| Compound | Space group | Method | Result |
|---|---|---|---|
| hexagonal HfScAl | No. 194 | DFT (r2SCAN) | density of electronic states g(E) within roughly 0.2 eV on either side of the Fermi level 1.421 states/eV per atom; arithmetic mean of the Voigt and Reuss shear moduli 43.80 GPa; aggregate Young's modulus Y (VRH) 113.7 GPa; elastic stiffness c11 152.5 GPa; elastic stiffness c12 97.13 GPa; elastic stiffness c13 45.26 GPa |
| orthorhombic BaCdAg2Zn | No. 22 | hybrid DFT (HSE06) | density of electronic states g(E) within roughly 0.2 eV on either side of the Fermi level 0.433 states/eV per atom |